First-principles data

Compound  Symmetry  Functional  Result
HfCsIO6  P4122  derived from perturbation theory for the dielectric response (r2SCAN)  highest principal index of refraction 1.94; largest principal value of Z*(Hf) 7.09 e
PbSb2Te4  R-3m  derived from perturbation theory for the dielectric response (r2SCAN)  highest principal index of refraction 5.92; average Born effective charge of Pb 5.74 e
TaO2I  Cmcm  derived from perturbation theory for the dielectric response (r2SCAN)  highest principal index of refraction 2.56; largest principal value of Z*(Ta) 9.79 e
TlRbSb2Te4  R-3m  derived from perturbation theory for the dielectric response (r2SCAN)  highest principal index of refraction 4.61; average Born effective charge of Sb 6.15 e